Simulation summary

Al$_2$ZnV (space group P4/mmm) by r²SCAN -> unit cell volume 57.72 Å³, number of atoms in the cell 4
Sr$_3$Si$_4$ (space group Immm) by r²SCAN -> volume of the conventional unit cell (Z = 2) 356.3 Å³